Computed values

We ran N12 on trigonal Hg5CdS2Te4 (P3m1) and found that its volume of the unit cell is 383.5 Å³, its number of atoms in the cell is 12 and its volume per atom is 31.96 Å³.

When Li2LaAlO4 (I-42m) is calculated with r²SCAN+D3(BJ)-ATM, the volume of the unit cell (Z = 2) is 178.1 Å³.

When Al2InGaTe4 (I222) is calculated with DFT-PBE, the volume of the unit cell is 483.9 Å³, the number of atoms in the cell is 16 and the volume per atom is 30.25 Å³.

When rhombohedral MoLi3O3Cl3 (R3) is calculated with DFT-HSE06, the volume of the unit cell (hexagonal axes) is 453.9 Å³, the number of atoms in the cell is 30 and the volume per atom is 15.13 Å³.

When rhombohedral CaSrBr4 (R-3m) is calculated with MACE-MPA-0 (machine-learned potential), the volume of the unit cell (hexagonal axes) is 584.3 Å³, the number of formula units Z is 3 and the volume per atom is 32.46 Å³.

We ran DFT-r2SCAN on tetragonal Cu4HfY (P4/mmm) and found that its volume of the unit cell is 96.50 Å³, its number of atoms in the cell is 6 and its volume per atom is 16.08 Å³.

When tetragonal Be12Mo (I4/mmm) is calculated with DFT-r2SCAN, the volume of the unit cell is 218.1 Å³ and the number of atoms in the cell is 26.

We ran DFT-PBEsol on monoclinic Ti2NiCoPd2Si2 (Pm) and found that its volume of the unit cell is 106.2 Å³, its number of atoms in the cell is 8 and its volume per atom is 13.28 Å³.